Computed values

formula  space group  functional  D_calc [g/cm³]  average nearest-neighbor distance [Å]  a [Å]  unit-cell parameter c [Å]  average distance from Ag to its 4 nearest neighbors [Å]  average distance from Cu to its 4 nearest neighbors [Å]
tetragonal GaAgCuBO4  I-4  DFT-r2SCAN  6.305  1.723  4.769  7.317  2.358  2.145